rhombohedral Zn3Ga4 [R-3] was studied in r2SCAN meta-GGA, where its conventional cell volume (hexagonal axes) equals 678.3 Å³ and its number of atoms in the cell equals 42.
orthorhombic YMgGa3 [Cmcm] was studied in r2SCAN meta-GGA, where its conventional cell volume (20 atoms) equals 411.6 Å³.